Calculated properties

formula; space group; method; remark; result
Sr4PdAu3Zn4; Pm; DFT (LDA); doubtful: it includes the strain energy of another functional's geometry; mixing energy relative to SrPdZn and SrAuZn in the Pnma structure -0.608 meV atom⁻¹
Sr3Al4O9; P-1; DFT (r2SCAN); -; "electronic part of the relative permittivity (ε_el) 2.81; phonon contribution to the static permittivity 5.47; RI 1.68; birefringence magnitude 0.007; reflectance in the transparent region below the gap 0.064; electronic polarizability α_e 20.7 Å³ per formula unit"
C20H39N5O7; P1; r²SCAN+rVV10; -; average electron effective mass 35.00 m₀
Sc4SiCBi; Cmcm; DFT (r2SCAN); -; "Sc–C nearest-neighbor distance 2.21 Å; Sc–Si nearest-neighbor distance 2.92 Å; Sc–Bi nearest-neighbor distance 2.93 Å"